{"compound": "Ag₂GeS₃", "space_group": "Imm2", "method": "GGA-PBEsol", "volume of the conventional unit cell (12 atoms) [Å³]": 259.8}
{"compound": "C₁₆Si₁₅Ta", "space_group": "Cm", "method": "r²SCAN", "volume of the conventional unit cell (64 atoms) [Å³]": 677.8}
{"compound": "Al₂NP", "space_group": "P3m1", "method": "AM05", "volume of the conventional unit cell (Z = 1) [Å³]": 59.95}
{"compound": "ordered Mg₀.₅Zn₀.₅O", "space_group": "P4/mmm", "method": "GGA-PBE", "volume of the conventional unit cell (4 atoms) [Å³]": 39.83}
{"compound": "cobalt iron chloride CoFeCl₆", "space_group": "P2/m", "method": "r2SCAN+rVV10", "volume of the conventional unit cell [Å³]": 345.3, "number of atoms in the cell": 16}
{"compound": "Pb3Zn2S5", "space_group": "I4/mmm", "method": "HSE", "volume of the conventional unit cell (Z = 2) [Å³]": 465.4}
{"compound": "ScAlGaN3", "space_group": "C2/c", "method": "PET-OMAD-S (machine-learned potential)", "volume of the conventional unit cell [Å³]": 233.0, "number of formula units Z": 4}
{"compound": "zirconium iron germanide ZrFe₆Ge₆", "space_group": "P6/mmm", "method": "GGA-PBE", "volume of the conventional unit cell (13 atoms) [Å³]": 180.0}
{"compound": "rutile GeO2", "space_group": "P42/mnm", "method": "SevenNet-0 (machine-learned potential)", "volume of the conventional unit cell [Å³]": 58.49, "number of formula units Z": 2}
{"compound": "cesium indium chloride CsInCl₂", "space_group": "Cmcm", "method": "GGA-PBEsol", "volume of the conventional unit cell (16 atoms) [Å³]": 545.8, "volume per atom [Å³]": 34.11}
{"compound": "scandium aluminum phosphide ScAl₂P₃", "space_group": "P-6m2", "method": "MACE-MPA-0 (machine-learned potential)", "volume of the conventional unit cell [Å³]": 101.5, "number of formula units Z": 1}
{"compound": "Pt-Pd-Al compound Pt₄Pd₃Al", "space_group": "Fmmm", "method": "r²SCAN", "volume of the conventional unit cell (Z = 4) [Å³]": 475.2}
{"compound": "scandium rhodium silicide Sc₃RhSi₃", "space_group": "Pnma", "method": "r²SCAN", "volume of the conventional unit cell (28 atoms) [Å³]": 478.2}
{"compound": "Mg-Ag compound Mg₃Ag", "space_group": "Pm-3m", "method": "GGA-PBEsol", "volume of the conventional unit cell (4 atoms) [Å³]": 78.16, "volume per atom [Å³]": 19.54}
{"compound": "palladium platinum germanide PdPtGe", "space_group": "P3m1", "method": "SevenNet-l3i5 (machine-learned potential)", "remark": "doubtful: it relaxed to a cell whose proportions differ from the given one's by over 8%", "volume of the conventional unit cell [Å³]": 96.14, "number of atoms in the cell": 6}
{"compound": "Ti-Re-Al compound TiRe₂Al", "space_group": "Fm-3m", "method": "BEEF-vdW", "volume of the conventional unit cell [Å³]": 237.0, "number of atoms in the cell": 16}